DFT results

ordered RhGe₀.₅Si₀.₅ (Pmn2₁)
functional: PET-OMat-S (machine-learned potential)
unit cell volume (8 atoms): 118.1 Å³

Zr₃SnP (Cmcm)
functional: r2SCAN meta-GGA
unit cell volume (Z = 4): 429.8 Å³

FeCoPt (Imm2)
functional: r2SCAN meta-GGA
unit cell volume (6 atoms): 77.88 Å³

cadmium telluride (Pm-3n)
functional: GGA-PBE
unit cell volume: 541.2 Å³
number of formula units Z: 6

ZrPt8 (I4/mmm)
functional: GGA-PBEsol
unit cell volume: 277.8 Å³
number of formula units Z: 2

HgCdS2 (Cm)
functional: r²SCAN+rVV10
unit cell volume: 404.9 Å³
number of formula units Z: 4

Sb₂AlP₂As (P3m1)
functional: r2SCAN meta-GGA
unit cell volume (Z = 1): 181.8 Å³

Ag₃CaMn₄O₁₂ (Im-3)
functional: GGA-PBE
unit cell volume (40 atoms): 410.8 Å³

Ni4Zn3Ge (C2/m)
functional: r2SCAN meta-GGA
unit cell volume (Z = 4): 375.4 Å³

Li₂TlPBr₆ (R-3)
functional: r²SCAN+rVV10+SOC
unit cell volume (hexagonal axes): 866.6 Å³
number of formula units Z: 3

Sc₂VB₅ (Cmcm)
functional: r2SCAN meta-GGA
unit cell volume: 311.7 Å³
number of formula units Z: 4
volume per atom: 9.740 Å³

Cu8Al (I4/mmm)
functional: HSE06 hybrid DFT
unit cell volume (18 atoms): 219.8 Å³
volume per atom: 12.21 Å³